First-principles data

Formula  Space group  Method  Result  experiment
ordered LaGa1.5Al1.5  Pm  r²SCAN  energy above hull 47 meV/atom; cohesive energy 3.97 eV/atom; states at Fermi level 0.30 per eV per atom; unenhanced Sommerfeld coefficient 2.80 mJ/(mol K²); density 5.36 g/cm³  -
Ni  I4/mmm  r²SCAN  energy above hull 90 meV/atom; cohesive energy 4.56 eV/atom; states at Fermi level 1.02 per eV per atom; unenhanced Sommerfeld coefficient 2.40 mJ/(mol K²); density 9.18 g/cm³  Ni (Fm-3m): cohesive energy 4.46 eV per atom (heat of atomization), Sommerfeld coefficient 7.3 mJ/(mol K²) (approximate, below 5 K), density 8.902 g/cm³ (at STP)
TiZrCSe  P-6m2  r²SCAN  energy above hull 29 meV/atom; cohesive energy 6.40 eV/atom; states at Fermi level 0.23 per eV per atom; unenhanced Sommerfeld coefficient 2.16 mJ/(mol K²); density 6.38 g/cm³  -
PtRh5V6  Immm  r²SCAN  energy above hull 25 meV/atom; cohesive energy 5.53 eV/atom; states at Fermi level 0.77 per eV per atom; unenhanced Sommerfeld coefficient 21.8 mJ/(mol K²); density 10.29 g/cm³; formation energy with spin-orbit coupling -0.456 eV/atom  -
CrV2Ti  P4/mmm  r²SCAN  energy above hull 82 meV/atom; cohesive energy 4.31 eV/atom; states at Fermi level 1.18 per eV per atom; unenhanced Sommerfeld coefficient 11.08 mJ/(mol K²); density 5.88 g/cm³  -
La2AsBr2  P-3m1  r2SCAN+rVV10  energy above hull 0.0 meV/atom; cohesive energy 4.95 eV/atom; states at Fermi level 0.34 per eV per atom; unenhanced Sommerfeld coefficient 3.95 mJ/(mol K²); density 5.26 g/cm³  -
ordered Mg7In0.5Al0.5  P4/mmm  r²SCAN  energy above hull 18 meV/atom; cohesive energy 1.88 eV/atom; states at Fermi level 0.40 per eV per atom; unenhanced Sommerfeld coefficient 7.52 mJ/(mol K²); density 2.27 g/cm³  -
Sc2BaSb2  I4/mmm  r2SCAN+rVV10  energy above hull 67 meV/atom; cohesive energy 4.30 eV/atom; states at Fermi level 0.53 per eV per atom; unenhanced Sommerfeld coefficient 6.30 mJ/(mol K²); density 5.05 g/cm³; formation energy with spin-orbit coupling -1.053 eV/atom  -
triclinic Al11Mn4  -  r²SCAN  energy above hull 9 meV/atom; cohesive energy 3.72 eV/atom; states at Fermi level 0.30 per eV per atom; unenhanced Sommerfeld coefficient 10.6 mJ/(mol K²); density 4.02 g/cm³  -
BiAuPd2  Fm-3m  r²SCAN  energy above hull 25 meV/atom; cohesive energy 3.67 eV/atom; states at Fermi level 0.33 per eV per atom; unenhanced Sommerfeld coefficient 3.12 mJ/(mol K²); density 14.1 g/cm³; formation energy with spin-orbit coupling -0.125 eV/atom  -
Au5Pt5Ba2  Pmmm  r²SCAN  energy above hull 0.0 meV/atom; cohesive energy 4.70 eV/atom; states at Fermi level 0.42 per eV per atom; unenhanced Sommerfeld coefficient 11.8 mJ/(mol K²); density 15 g/cm³; formation energy with spin-orbit coupling -0.547 eV/atom  -
Al2MgLa3  P-3m1  r²SCAN  energy above hull 43 meV/atom; cohesive energy 3.76 eV/atom; states at Fermi level 0.59 per eV per atom; unenhanced Sommerfeld coefficient 8.34 mJ/(mol K²); density 4.75 g/cm³  -
V4GeAsN2  P-6m2  r²SCAN  energy above hull 103 meV/atom; cohesive energy 5.21 eV/atom; states at Fermi level 0.60 per eV per atom; unenhanced Sommerfeld coefficient 11.36 mJ/(mol K²); density 6.62 g/cm³  -
Al2CuCr  P4/mmm  r²SCAN  energy above hull 47 meV/atom; cohesive energy 3.83 eV/atom; states at Fermi level 0.27 per eV per atom; unenhanced Sommerfeld coefficient 2.56 mJ/(mol K²); density 5.14 g/cm³  -
Pt5Ni4  P1  r²SCAN  energy above hull 55 meV/atom; cohesive energy 5.30 eV/atom; states at Fermi level 0.76 per eV per atom; unenhanced Sommerfeld coefficient 16.20 mJ/(mol K²); density 16.46 g/cm³; formation energy with spin-orbit coupling -0.066 eV/atom  -
Bi2AlPd8  C2/m  r²SCAN  energy above hull 41 meV/atom; cohesive energy 4.08 eV/atom; states at Fermi level 0.35 per eV per atom; unenhanced Sommerfeld coefficient 9.0 mJ/(mol K²); density 11.57 g/cm³; formation energy with spin-orbit coupling -0.323 eV/atom  -
AgCuPd  I4mm  r²SCAN  energy above hull 49 meV/atom; cohesive energy 3.67 eV/atom; states at Fermi level 0.29 per eV per atom; unenhanced Sommerfeld coefficient 2.01 mJ/(mol K²); density 10.59 g/cm³  -
Pt2PdCo2  C2/m  r²SCAN  energy above hull 51 meV/atom; cohesive energy 5.05 eV/atom; states at Fermi level 0.74 per eV per atom; unenhanced Sommerfeld coefficient 8.70 mJ/(mol K²); density 14.8 g/cm³; formation energy with spin-orbit coupling -0.064 eV/atom  -
Ga2PdNi  P2_1  r²SCAN  energy above hull 37 meV/atom; cohesive energy 4.10 eV/atom; states at Fermi level 0.30 per eV per atom; unenhanced Sommerfeld coefficient 2.80 mJ/(mol K²); density 9.32 g/cm³  -
Al3AgSr2Ge4  P-4m2  r²SCAN  energy above hull 96 meV/atom; cohesive energy 3.64 eV/atom; states at Fermi level 0.19 per eV per atom; unenhanced Sommerfeld coefficient 4.5 mJ/(mol K²); density 5.03 g/cm³  -
GaFe3Ta2  P6_3/mmc  r²SCAN  energy above hull 0.0 meV/atom; cohesive energy 5.67 eV/atom; states at Fermi level 0.69 per eV per atom; unenhanced Sommerfeld coefficient 9.78 mJ/(mol K²); density 12.14 g/cm³; formation energy with spin-orbit coupling -0.216 eV/atom  -
GaSc4SbN  Cmcm  r²SCAN  energy above hull 71 meV/atom; cohesive energy 4.92 eV/atom; states at Fermi level 0.57 per eV per atom; unenhanced Sommerfeld coefficient 9.38 mJ/(mol K²); density 4.70 g/cm³; formation energy with spin-orbit coupling -1.169 eV/atom  -
Mg2AgZn3  Fmmm  r²SCAN  energy above hull 62 meV/atom; cohesive energy 1.90 eV/atom; states at Fermi level 0.24 per eV per atom; unenhanced Sommerfeld coefficient 3.42 mJ/(mol K²); density 5.79 g/cm³  -
Co2CrTi3  Cmmm  r²SCAN  energy above hull 52 meV/atom; cohesive energy 4.72 eV/atom; states at Fermi level 0.77 per eV per atom; unenhanced Sommerfeld coefficient 10.86 mJ/(mol K²); density 6.40 g/cm³  -
Zn4AuPtLa2  Amm2  r²SCAN  energy above hull 24 meV/atom; cohesive energy 3.52 eV/atom; states at Fermi level 0.50 per eV per atom; unenhanced Sommerfeld coefficient 9.36 mJ/(mol K²); density 9.59 g/cm³; formation energy with spin-orbit coupling -0.668 eV/atom  -
Ni6YSi4  P-6m2  r²SCAN  energy above hull 4 meV/atom; cohesive energy 5.29 eV/atom; states at Fermi level 0.50 per eV per atom; unenhanced Sommerfeld coefficient 12.9 mJ/(mol K²); density 6.72 g/cm³  -
ordered Zr0.75Ti0.25Al2  R3m  r²SCAN  energy above hull 28 meV/atom; cohesive energy 4.75 eV/atom; states at Fermi level 0.21 per eV per atom; unenhanced Sommerfeld coefficient 1.47 mJ/(mol K²); density 4.33 g/cm³  -
Pt3RhSr2Sb4  P-4m2  r²SCAN  energy above hull 28 meV/atom; cohesive energy 4.45 eV/atom; states at Fermi level 0.57 per eV per atom; unenhanced Sommerfeld coefficient 13.4 mJ/(mol K²); density 9.69 g/cm³; formation energy with spin-orbit coupling -0.805 eV/atom  -
VTi3C4  I4/mmm  r²SCAN  energy above hull 21 meV/atom; cohesive energy 7.01 eV/atom; states at Fermi level 0.29 per eV per atom; unenhanced Sommerfeld coefficient 5.44 mJ/(mol K²); density 5.14 g/cm³  -
Ni2Ge3  Pnma  r²SCAN  energy above hull 86 meV/atom; cohesive energy 4.31 eV/atom; states at Fermi level 0.21 per eV per atom; unenhanced Sommerfeld coefficient 2.50 mJ/(mol K²); density 7.61 g/cm³  -
Na4Np3ZrS8  R-3m  r²SCAN  energy above hull 23 meV/atom; cohesive energy 4.78 eV/atom; states at Fermi level 0.17 per eV per atom; unenhanced Sommerfeld coefficient 6.4 mJ/(mol K²); density 5.21 g/cm³; formation energy with spin-orbit coupling -1.827 eV/atom  -
Al4Cu2Fe  I4/mmm  r²SCAN  energy above hull 52 meV/atom; cohesive energy 4.04 eV/atom; states at Fermi level 0.30 per eV per atom; unenhanced Sommerfeld coefficient 4.90 mJ/(mol K²); density 4.93 g/cm³  -